Simulation summary

molybdenum(VI) oxide (space group No. 129) by HSE06 + SOC => ni(600 K) 7.5e+16 cm⁻³, ni(900 K) 1.6e+18 cm⁻³